Simulation summary

At the r²SCAN level, hexagonal Y3Ni2In4 [P-6] shows a computed band gap of 0.00 eV. At the r²SCAN level, orthorhombic MgTi [Cmme] shows a computed band gap of 0.00 eV. At the GW (G₀W₀@r²SCAN) level, triclinic CsYIn2I4Br2 [P1] shows a computed band gap of 3.90 eV. According to HSE, hexagonal W2MoCrN4 [P-62m] (remark: doubtful) has a computed band gap of 0.00 eV.